Calculated properties

r²SCAN+rVV10 gives monolayer PbI2 on Pt(111) a unrelaxed work of separation of 0.559 J/m², a spacing of 2.82 Å, a work function of the contact of 5.83 eV and a change of vacuum level on adding the sheet of -1.17 eV.
r²SCAN+rVV10 predicts that V(100)/WS₂ monolayer (remark: the sheet didn't stay whole) has a unrelaxed work of separation of 2.782 J/m², a spacing of 1.949 Å, a work function of the contact of 3.935 eV and a change of vacuum level on adding the sheet of 0.676 eV.
r²SCAN+rVV10 gives monolayer ZrS3 on Cd(0001) a unrelaxed work of separation of 0.484 J/m², a spacing of 3.167 Å, a work function of the contact of 3.886 eV and a change of vacuum level on adding the sheet of 0.819 eV.
r²SCAN+rVV10 gives Rh(111)/WS₂ monolayer a unrelaxed work of separation of 1.305 J/m², a spacing of 2.277 Å, a work function of the contact of 5.276 eV and a change of vacuum level on adding the sheet of -0.526 eV.
r²SCAN+rVV10 gives monolayer ZrS2 on Ti3C2Cl2 a unrelaxed work of separation of 0.246 J/m², a spacing of 3.302 Å, a work function of the contact of 4.545 eV and a change of vacuum level on adding the sheet of 0.770 eV.
r²SCAN+rVV10 predicts that monolayer α-In2Se3 (octahedral In down) on RhTe2 has a unrelaxed work of separation of 0.325 J/m², a spacing of 3.215 Å, a work function of the contact of 5.155 eV and a change of vacuum level on adding the sheet of -1.150 eV.
r²SCAN+rVV10 predicts that monolayer GaS on Nb2CS2 has a unrelaxed work of separation of 0.265 J/m², a spacing of 3.37 Å, a work function of the contact of 5.65 eV and a change of vacuum level on adding the sheet of -0.144 eV.